HfGe2 on SiGe(001) / r2SCAN with HSE06 band edges / φBn: 0.584 eV / φBp: 0.451 eV
Au2InZn3 (space group P-4m2) / DFT (LDA) / calculated bandgap energy: 0.0 eV
tetragonal Ca2Sn2SiP (space group P4mm, #99), constrained to the Ca2Sn2AsP lattice / DFT (PBEsol) / density of states within about 0.2 eV of the Fermi energy: 0.399 states/eV per atom / free-carrier plasma energy averaged over all directions: 3.598 eV / unscreened plasma energy in the basal plane: 3.997 eV / unscreened plasma frequency along c: 2.622 eV / orientationally averaged ρλ figure of merit: 23.67 10⁻¹⁶ Ω m² / ab-plane ρ × λ: 19.45 10⁻¹⁶ Ω m²
tetragonal FrSr2Nb3O10 (space group P4/mmm, #123) / DFT (r2SCAN) / mean Fr Bader volume: 37.4 Å^3 / mean Sr Bader volume: 15.9 Å^3 / mean Nb Bader volume: 9.2 Å^3 / mean O Bader volume: 14.5 Å^3
tetragonal LiCoAlF6 (space group P4_2nm, #102) / r2SCAN+U / calculated min. direct gap: 4.11 eV
hexagonal Zr5Sn3O (space group P6_3/mcm, #193), neutral O vacancy (V_O), O-rich growth conditions / DFT (r2SCAN) / formation energy before relaxation: 5.09 eV / total magnetic moment change ΔM: 0.0 μ_B
La3HfBi5 (space group P63/mcm), neutral La vacancy, La-rich / r2SCAN+rVV10 / formation energy before relaxation: 3.90 eV
η-Ta2N3, electron transport / r2SCAN with spin–orbit coupling (remark: The undoped crystal's own electrons and holes change the coefficient by 10 μV/K or more up to 10²¹ per cm³ at 300 K, up to 10²¹ at 600 K and up to 10²¹ at 900 K, and the second set's often at heavier doping and lower temperature too. Those values, of which some even have their sign reversed, hang on the overlap, and on giving electrons and holes the same relaxation time. r2SCAN can close a real gap. HSE06 gives these bands no gap) / S (600 K, doping 1e+18 cm⁻³): 11 uV/K / S (600 K, doping 1e+19 cm⁻³): 11 uV/K / S (600 K, doping 1e+20 cm⁻³): 11 uV/K / S (600 K, doping 1e+21 cm⁻³): 12 uV/K
tetragonal RbCl4F5 (space group I4/m, #87) / DFT (r2SCAN) / modulus of elasticity in shear: 2 GPa / elastic modulus (E): 6 GPa
orthorhombic Zn3TeS2 (space group I2_12_12_1, #24), under biaxial strain of +3% in the (001) plane / DFT (r2SCAN) / lowest zone-center optical phonon frequency (negative if imaginary): 54.05 cm-1
MgO (100) [Fm-3m] covered by BaMoO3 (100) [Pm-3m] / r2SCAN+rVV10 with HSE06 band edges (remark: this method failed a lab check: a barrier's change between two metals on one substrate) / φBn: 3.33 eV / φBp: 3.37 eV
tetragonal CsLi2BaCl5 (space group P4/mmm, #123) / r2SCAN+rVV10 / electron eff. mass (ab plane): 0.85 m_e / c-axis electron effective mass: 1.2 m_e
tetragonal FeGaAl (space group I4mm, #107) / DFT (r2SCAN) / 11 component of the elastic stiffness tensor in Voigt notation: 199 GPa / 12 component of the elastic stiffness tensor in Voigt notation: 71.7 GPa / 13 component of the elastic stiffness tensor in Voigt notation: 87.6 GPa / 33 component of the elastic stiffness tensor in Voigt notation: 219 GPa / 44 component of the elastic stiffness tensor in Voigt notation: 145 GPa / 66 component of the elastic stiffness tensor in Voigt notation: 110 GPa
tetragonal Sc5Au4In (space group P4/mmm, #123) / DFT (r2SCAN) / unscreened Drude plasma energy: 4.69 eV / lowest bare plasma energy over all polarisations: 4.27 eV / ħω of the lowest plasmon: 12.04 eV / plasmonic figure of merit −ε′/ε″ at 633 nm: 0.11 / solar absorptivity of the opaque material: 45 % / VLT (10 nm film): 44 %
tetragonal Y4GeTe3 (space group I4/mmm, #139) / r2SCAN+rVV10 / DOS at the Fermi level (SOC included): 0.37 per eV per atom
monoclinic Pt2Ag5 (space group C2/m, #12) / r2SCAN+rVV10 / calculated bandgap energy: 0.0 eV
Al2O3 (01-12) [R-3c]/InBO3 (10-11) [R-3c] interface / r2SCAN+rVV10 / work of separation (WoS): 1.48 J/m^2 / shortest distance across the interface: 1.88 angstrom / interfacial dipole energy: 0.0587 eV
cubic MgZr3N (space group Pm-3m, #221) / mBEEF / enthalpy of formation: -0.8 eV per atom
SiGe (Ge fraction 0.15625)/SiGe (Ge fraction 0.8125), (001) orientation, at the in-plane lattice constant of Si0.5Ge0.5 / HSE06 with spin–orbit coupling / conduction band lineup (second layer measured from the first layer): 0.482 eV / valence band lineup (first layer measured from the second layer): -0.519 eV / calculated band gap of the first layer: 0.849 eV / calculated band gap of the second layer: 0.812 eV
monoclinic Ti3TaW (space group C2/m, #12) / DFT (r2SCAN) / unscreened Drude plasma energy: 3.02 eV / lowest bare plasma energy over all polarisations: 2.80 eV / ħω of the lowest plasmon: 9.91 eV / plasmonic figure of merit −ε′/ε″ at 633 nm: 0.05 / solar absorptivity of the opaque material: 40 % / VLT (10 nm film): 25 %
orthorhombic SrCaZnP2 (space group Cmc2_1, #36) / DFT (r2SCAN) / electron density-of-states effective mass: 1.3 m_e / effective conduction band density of states (300 K): 3.9e+19 per cm³ / gap to the next-higher conduction band: 1.03 eV / hole eff. mass: 0.43 m_e / hole density-of-states effective mass: 0.61 m_e / VB effective density of states at room temperature: 1.2e+19 per cm³
Cmcm InPO4(011) on Fm-3m RbI(100) / r2SCAN+rVV10 / shortest distance across the interface: 2.74 angstrom
NiRh2Ir (space group C2/m) / DFT (r2SCAN) / shortest Rh–Rh distance: 2.62 angstrom / NN Ni–Ir separation: 2.63 angstrom
tetragonal ordered HfGe0.5Si0.5O4 (space group I-4, #82) / DFT (PBEsol) / electron effective mass: 1.21 m_e